Simulation summary

vdW-DF3-opt2 gives alpha-BeH2 (space group Ibam) a cell volume V (Z = 12) of 274.7 Å³.